Formula	Space group	Method	Electron effective mass for density of states calculations [m_e]	N_c at room temperature [cm^-3]	Splitting between the lowest and second-lowest conduction bands [eV]	Hole effective mass [m_e]	Density-of-states mass m_d* for holes [m_e]	Hole effective density of states (Nv) at room temperature [cm^-3]
LiAl2(OH)6Cl	P63/mcm	r²SCAN+rVV10	0.55	1e+19	0.40	5.8	10	8.1e+20